With PBEsol, we obtain for orthorhombic ordered Mg0.25Cd0.25Zn0.5O [Pmm2] a volume of the unit cell of 101.9 Å³ and a number of atoms in the cell of 8.

With PBEsol, we obtain for hexagonal boron monoarsenide [P6_3/mmc] a cell volume (4 atoms) of 49.00 Å³.

With PBEsol, we obtain for CoNiCu2 [P-6m2] a unit cell volume (8 atoms) of 86.75 Å³.

Calculations on triclinic AgZn3InTe5 [P1] with MACE-MPA-0 (machine-learned potential) yield a conventional cell volume of 637.0 Å³ and a number of formula units Z of 2.